- GaAlSb2 (P-4m2): PET-OMAD-S (machine-learned potential) elastic constant C44 36.45 GPa, Poisson's ratio (Hill average) 0.257, Vickers hardness (empirical estimate) 4.203 GPa, longitudinal speed of sound in a polycrystal 4.170 km/s, transverse speed of sound in a polycrystal 2.384 km/s, elastic Debye temperature 257.2 K; vs experiment: Al0.5Ga0.5Sb (alloy, F-43m): Knoop hardness = 335 kgf/mm², or 3.29 GPa (polycrystal)
- tetragonal InYAl₂N₄ (I4̄): PET-MAD-S 1.6 (machine-learned potential) elastic constant C44 109.5 GPa, Poisson's ratio (Hill average) 0.321, longitudinal speed of sound in a polycrystal 7.030 km/s, transverse speed of sound in a polycrystal 3.609 km/s, elastic Debye temperature 508.4 K
- Mn4Sn2CN (P-3m1): PET-OMat-S (machine-learned potential) elastic constant C44 44.46 GPa
- delafossite copper aluminum oxide (R3̄m): PET-OMat-S (machine-learned potential) elastic constant C44 32.89 GPa, Poisson's ratio (Hill average) 0.305, longitudinal speed of sound in a polycrystal 7.286 km/s, transverse speed of sound in a polycrystal 3.861 km/s, elastic Debye temperature 592.4 K